Crystal	Space group	Theory	Result
PtSbSe	Pmn2<sub>1</sub>, No. 31	r²SCAN	minimum Pt–Se interatomic distance 2.61 Å; minimum Pt–Sb interatomic distance 2.63 Å
CuScSe<sub>2</sub>	P2<sub>1</sub>/c, No. 14	r2SCAN + SOC	spin-orbit split-off energy 0.24 eV; valence-band spin splitting 0.00 meV; k-linear spin-splitting coefficient of the valence band 0.00 eV Å; conduction-electron spin splitting 0.00 meV; spin-splitting coefficient α<sub>CB</sub> 0.00 eV Å
CoV<sub>5</sub>(PO<sub>4</sub>)<sub>6</sub>	P1, No. 1	r2SCAN+U	effective hole mass along a direction 4 degrees from the crystallographic b axis 8.8 m_0
PdNi<sub>2</sub>AgIn<sub>2</sub>	Cmmm, No. 65	MACE-MPA-0 (machine-learned potential)	lowest optical-branch frequency at the BZ center (negative for an imaginary mode) 17.65 1/cm